First-principles data

Calculations on C8H10K2N2Zn (C2/c) with r2SCAN+rVV10 and r2SCAN yield a frequency of the strongest IR mode of 329 cm-1, an I_IR of the strongest band of 401 km/mol, a ΣI_IR of 4083 km/mol and a maximum polar LO phonon wavenumber of 3531 cm-1. With r2SCAN+U and HSE06, we obtain for CaAg2CoF6 (P21/c) a frequency of the strongest IR mode of 399 cm-1, an I_IR of the strongest band of 335 km/mol, a ΣI_IR of 2250 km/mol and a maximum polar LO phonon wavenumber of 487 cm-1. With r2SCAN+rVV10 and r2SCAN, we obtain for RbInTe2 (I4/mcm) a frequency of the strongest IR mode of 147 cm-1, an I_IR of the strongest band of 226 km/mol, a ΣI_IR of 440 km/mol and a maximum polar LO phonon wavenumber of 178 cm-1. Calculations on SrZn2F6 (C2/m) with r2SCAN meta-GGA yield a frequency of the strongest IR mode of 270 cm-1, an I_IR of the strongest band of 421 km/mol, a ΣI_IR of 1910 km/mol and a maximum polar LO phonon wavenumber of 487 cm-1. Calculations on LiInP2O7 (lithium indium pyrophosphate) (P21) with r2SCAN meta-GGA yield a frequency of the strongest IR mode of 1127 cm-1, an I_IR of the strongest band of 1316 km/mol, a ΣI_IR of 7695 km/mol and a maximum polar LO phonon wavenumber of 1247 cm-1. Calculations on Ca2Ga2Se2S3 (P-3m1) with r2SCAN+rVV10 and r2SCAN yield a frequency of the strongest IR mode of 249 cm-1, an I_IR of the strongest band of 1113 km/mol, a ΣI_IR of 2941 km/mol and a maximum polar LO phonon wavenumber of 467 cm-1. Calculations on MgS2O6F2 (magnesium fluorosulfate) (P-3) with r2SCAN+rVV10 and r2SCAN yield a frequency of the strongest IR mode of 1280 cm-1, an I_IR of the strongest band of 2867 km/mol, a ΣI_IR of 5128 km/mol and a maximum polar LO phonon wavenumber of 1371 cm-1. Calculations on Cs2TlVF6 (R-3m) with r2SCAN+U and HSE06 yield a frequency of the strongest IR mode of 463 cm-1, an I_IR of the strongest band of 1663 km/mol, a ΣI_IR of 3095 km/mol and a maximum polar LO phonon wavenumber of 551 cm-1. Calculations on Ca5Bi3F (I4/mcm) with r2SCAN+rVV10 and r2SCAN yield a frequency of the strongest IR mode of 124 cm-1, an I_IR of the strongest band of 1035 km/mol, a ΣI_IR of 3364 km/mol and a maximum polar LO phonon wavenumber of 314 cm-1. With r2SCAN meta-GGA, we obtain for Ca2Hf3S8 (C2/m) a frequency of the strongest IR mode of 171 cm-1, an I_IR of the strongest band of 2131 km/mol, a ΣI_IR of 7613 km/mol and a maximum polar LO phonon wavenumber of 368 cm-1. With r2SCAN+rVV10 and r2SCAN, we obtain for Sn(BF4)F (Cc) a frequency of the strongest IR mode of 1145 cm-1, an I_IR of the strongest band of 604 km/mol, a ΣI_IR of 3287 km/mol and a maximum polar LO phonon wavenumber of 1213 cm-1. With r2SCAN+rVV10 and r2SCAN, we obtain for InPSe3S (P1) a frequency of the strongest IR mode of 517 cm-1, an I_IR of the strongest band of 390 km/mol, a ΣI_IR of 1509 km/mol and a maximum polar LO phonon wavenumber of 537 cm-1. With r2SCAN+U and HSE06, we obtain for SrWF5 (C2/c) a frequency of the strongest IR mode of 476 cm-1, an I_IR of the strongest band of 608 km/mol, a ΣI_IR of 1769 km/mol and a maximum polar LO phonon wavenumber of 590 cm-1. Calculations on CaLaAsS (R3m) with r2SCAN+rVV10 and r2SCAN yield a frequency of the strongest IR mode of 181 cm-1, an I_IR of the strongest band of 1081 km/mol, a ΣI_IR of 2053 km/mol and a maximum polar LO phonon wavenumber of 281 cm-1. With r2SCAN+rVV10 and r2SCAN, we obtain for C5H12CuIN2S (P-1) a frequency of the strongest IR mode of 2130 cm-1, an I_IR of the strongest band of 696 km/mol, a ΣI_IR of 1508 km/mol and a maximum polar LO phonon wavenumber of 3158 cm-1. Calculations on Hg3S2F2 (I213) with r2SCAN meta-GGA yield a frequency of the strongest IR mode of 115 cm-1, an I_IR of the strongest band of 482 km/mol, a ΣI_IR of 1440 km/mol and a maximum polar LO phonon wavenumber of 331 cm-1.